First-principles data

| Formula | Symmetry | Functional | Remark | Total spin moment per formula unit [μB] |
|---|---|---|---|---|
| tetragonal Pt$_{5}$NiAs | P4/mmm | r2SCAN+rVV10 | - | 0.00 |
| tetragonal Co$_{2}$Cu | I4/mcm | LDA (VWN) | another spin order may be lower | 3.26 |
| Ba2SrTeO6 | R-3 | r2SCAN+rVV10 | - | 0.00 |
| Co2FeSi | Fm-3m | DFT (LDA) | - | 4.85 |
| tetradymite-type Hf$_{2}$PTe$_{2}$ | - | DFT (r2SCAN) | - | 0.00 |
| WAl6 | Cmcm | DFT (r2SCAN) | - | 0.00 |
| MgHfB4 | P6/mmm | DFT (r2SCAN) | - | 0.00 |
| tetragonal LiBaTeF | P4/nmm | DFT (r2SCAN) | - | 0.00 |
| NdRuSi3 | I4mm | DFT (PBE) | 4f moments left out | 0.00 |
| rhombohedral Ca$_{3}$La$_{2}$Si$_{10}$ | R$\bar{3}$m | DFT (r2SCAN) | - | 0.00 |
| trigonal LuBi(PO$_{4}$)$_{2}$ | P3$_{2}$21 | DFT (r2SCAN) | - | 0.00 |
| Fe3Ni2 | R-3m | SCAN+rVV10 | - | 9.84 |
| RbMo3Te3 | P63/m | r2SCAN+rVV10 | - | 0.00 |
| Ba5Ir2O10 | C2221 | DFT (r2SCAN) | - | 0.00 |
| Sc2HfSe4 | Cmmm | r2SCAN+rVV10 | - | 0.00 |
| MnPd2Al2 | I4mm | DFT (r2SCAN) | - | 0.00 |
| rhombohedral La$_{4}$CON$_{2}$ | R$\bar{3}$m | DFT (r2SCAN) | - | 0.00 |
| rhombohedral CoGa(BO$_{3}$)$_{2}$ | R$\bar{3}$ | r2SCAN+U | - | 0.00 |
| KSrZnF6 | Imma | DFT (r2SCAN) | - | 0.00 |
| BiInSe2 | R-3m | DFT (r2SCAN) | - | 0.00 |
| cubic TiMoRe$_{2}$ | Fm$\bar{3}$m | DFT (PBEsol) | - | 0.00 |
| BaLaScZrO6 | P21/m | DFT (LDA) | - | 0.00 |
| tetragonal PuMn$_{2}$Si$_{2}$ | I4/mmm | DFT (PBEsol) | other calculations of this phase find no net moment | 8.17 |
| rhombohedral NaGaSiO$_{4}$ | R3 | DFT (r2SCAN) | - | 0.00 |
| rhombohedral MgZnBe$_{4}$N$_{4}$ | R3m | HSEsol | - | 0.00 |
| rhombohedral LiFeF$_{6}$ | R$\bar{3}$ | MS-PBEl | other calculations of this phase find no net moment | 3.00 |
| La2CuAlO6 | R-3 | r2SCAN+U | - | 0.00 |
| orthorhombic Na$_{2}$BeH$_{4}$ | Fddd | r2SCAN+D3 | - | 0.00 |
| tetragonal Ti$_{8}$VCo | P4/m | DFT (r2SCAN) | - | 0.03 |
| rhombohedral Li$_{4}$ZnN$_{2}$ | R$\bar{3}$m | DFT (r2SCAN) | - | 0.00 |
| tetragonal Ta$_{9}$Os$_{9}$Rh$_{2}$ | I4/m | DFT (PBE) | - | 0.00 |
| trigonal SrRuSbO$_{6}$ | P312 | DFT (r2SCAN) | - | 0.00 |